First-principles data

DFT-PBEsol predicts that thiospinel FeRh4CuS8 has a unit cell volume of 915.3 Å³ and a number of atoms in the cell of 56.

DFT-PBEsol predicts that tetragonal In2Ca4O (space group I41/amd, tetragonal) has a unit cell volume (28 atoms) of 650.3 Å³.

r2SCAN+rVV10 predicts that trigonal PdBaPO6 (space group P312, trigonal) has a cell volume V (Z = 1) of 120.3 Å³.

r2SCAN+rVV10 gives orthorhombic cobalt fluoride hydroxide a cell volume of 146.7 Å³ and a number of formula units Z of 4.

DFT (LDA) gives Ti2Si3C5 (space group I-4m2) a unit cell volume of 223.2 Å³ and a number of atoms in the cell of 20.

r2SCAN+rVV10 gives monoclinic La6Fr2N2Te7 (space group C2/m, monoclinic) a conventional cell volume of 1280 Å³ and a number of formula units Z of 2.

DFT (LDA) predicts that hexagonal Ga2Fe6B (space group P-62m, hexagonal) has a unit cell volume (Z = 1) of 94.61 Å³ and a volume per atom of 10.51 Å³.

DFT-PBE gives monoclinic SnGeS3 (space group P21/c, monoclinic) a volume of the conventional unit cell (Z = 4) of 566.0 Å³.

DFT-HSE06 predicts that orthorhombic Ti4Zr3HfAs4 (space group Amm2, orthorhombic) has a cell volume V of 417.6 Å³ and a number of formula units Z of 2.

r2SCAN+rVV10 predicts that rhombohedral Ac4S3F2 (space group R-3m, rhombohedral) has a unit cell volume (hexagonal axes, Z = 3) of 670.4 Å³ and a volume per atom of 24.83 Å³.

DFT-r2SCAN gives BaGd2PdO5 (space group P4/mbm) a unit cell volume (Z = 2) of 256.9 Å³.

DFT-HSE06 gives triclinic Bi4O7 (space group P-1, triclinic) a unit cell volume of 345.0 Å³ and a number of atoms in the cell of 22.